Computed values

| Crystal | Space group | Case | Theory | Remark | Result |
|---|---|---|---|---|---|
| MnC4H4O4·4H2O | P-1 | - | r2SCAN+U+rVV10 | - | shear modulus 10.7 GPa; Young's modulus (Y) 29.1 GPa; Poisson ratio (ν) 0.37; ρ 1.98 g/cm3; bulk modulus under hydrostatic loading 26.2 GPa; A_U 10 |
| Al2In2PSb3 | P3m1 | - | hybrid DFT (HSE06) | without LO-TO splitting | highest optical phonon frequency at Γ 415 cm^-1 |
| C24H10F24N10Ir2 | P-1 | - | r2SCAN+rVV10 | doubtful | average electron effective mass 4.67 mₑ |
| amorphous Si21.5Mg13.8Al3.1O61.5 | - | - | DFT (r2SCAN) | a learned potential made the glass | static k value 6.19 |
| Zn2Pb2S3Te | R3m | - | SevenNet-l3i5 (machine-learned potential) | without LO-TO splitting | highest optical phonon frequency at Γ 277 cm^-1 |
| Na4H2O2BrCl | Pm | - | SevenNet-l3i5 (machine-learned potential) | - | G_H 9.22 GPa; VRH Young's modulus 24.53 GPa; highest phonon frequency at q = 0 for the cell used in the calculation 3713 cm^-1; ΔE_mix vs. P21/m Na2HOCl and P21/m Na2HOBr 2.359 meV per atom; ν_VRH 0.331; longitudinal wave speed c_L in a polycrystal 3.914 km/s |
| InAgPdNi | F-43m | - | DFT (r2SCAN) | - | CIE 1976 lightness 82; a* value 0.00; color parameter b* 7; C* (CIELAB color) 7 |
| GaIn3Pt4Ta4 | P-43m | - | r2SCAN+rVV10 | - | ΔE_f -0.52 eV per atom |
| α-germanium | - | B_Ge-P_Ge pair | DFT (r2SCAN) | - | minimum energy found with respect to the nearest pair for charge 0 and defect–defect distance 4.01 Å 0.00 eV; minimum energy found with respect to the nearest pair for charge 0 and defect–defect distance 4.71 Å -0.01 eV; minimum energy found with respect to the nearest pair for charge 0 and defect–defect distance 5.68 Å 0.04 eV |
| BaAs2 | Pc | V_As defect, Wyck. 2a, frac. coords. 0.11 0.49 0.24 | DD-RSH-CAM | - | (+1/−1) transition level above the valence band 0.55 eV; (+1/−1) transition level below the conduction band 0.23 eV |
| Ti2O3 | Cc | - | r2SCAN+U | - | net magnetization 0.00 μ_B/atom |
| MgIn2IrO6 | R3 | - | hybrid DFT (HSE06) | - | calculated minimum direct band gap 1.65 eV |
| W5Ta2 | R-3m | - | the bands' velocities (r2SCAN, with PBEsol's spin-orbit correction) | - | plasma frequency (r2SCAN, with any SOC correction) 5.82 eV |
| Nb2TiS6 | C2/m | - | r2SCAN+rVV10 | - | mean Bader charge on titanium atoms 1.80 e; mean Bader charge on niobium atoms 1.86 e; mean Bader charge on sulfur atoms -0.92 e |
| Ba2LaInO5 | Cmc21 | - | DFT (r2SCAN) | - | splitting of the top two valence bands 0.00 eV |
| NiZr2Y | P4mm | - | DFT (r2SCAN) | - | Y 4d projected DOS at the Fermi level (states/eV per Y atom) 0.79; Zr 4d projected DOS at the Fermi level (states/eV per Zr atom) 0.62; Ni 3d projected DOS at the Fermi level (states/eV per Ni atom) 0.34 |
| Am3AlNiS7 | P63 | - | DFT (r2SCAN) | - | density-of-states mass of conduction electrons 13 mₑ; N_c at 300 K 1.2e+21 cm⁻³; energy difference from the first conduction band to the next with the same spin 0.00 eV; separation between E_c↑ and E_c↓ 0.92 eV; effective mass of holes 8.2 mₑ; valence-band density-of-states effective mass 7.3 mₑ |
| ScZrTi2N4 | P2/m | - | DFT (r2SCAN) | - | position of the reflectivity dip 420 nm; dip reflectance 14 % |
| Sn3Mg3Sb2I12 | P3m1 | - | hybrid DFT (HSE06) | - | calculated electronic band gap 1.23 eV |
| Al3In2Sc2N7 | Cm | uniaxially strained by -2.4% along [010] | DD-RSH-CAM | - | calculated minimum direct band gap 3.916 eV |
| C11H10N2O6 | P-1 | - | r2SCAN+rVV10 shifted to the HSE06 gap | - | refractive index at 589 nm at 41° to the c axis 1.66; principal refractive index at 589 nm (54° from a) 1.86; RI at 589 nm (vibration direction 45° from b) 1.92 |
| AlAuMg | P-62m | - | DFT (r2SCAN) | - | N(E_F) 0.37 per eV per atom |
| AlBa3O4F | Pnma | - | hybrid DFT (HSE06) | - | electronic contribution to the dielectric constant 3.26; optical index n 1.80; birefringence 0.030; below-bandgap Fresnel reflectance 0.082; electronic polarizability 15.8 Å³ per formula unit |
| ZnSrSi | P63/mmc | hole carriers | r2SCAN with spin–orbit coupling | The undoped crystal's own electrons and holes change the coefficient by 10 μV/K or more up to 10²⁰ per cm³ at 300 K, up to 10²⁰ at 600 K and up to 10²¹ at 900 K, and the second set's often at heavier doping and lower temperature too. Those values, of which some even have their sign reversed, hang on the overlap, and on giving electrons and holes the same relaxation time. r2SCAN can close a real gap. HSE06 gives these bands no gap | thermoelectric power (TEP) at 600 K with doping of 1e+18 per cubic centimetre -11 μV K⁻¹; thermoelectric power (TEP) at 600 K with doping of 1e+21 per cubic centimetre 26 μV K⁻¹ |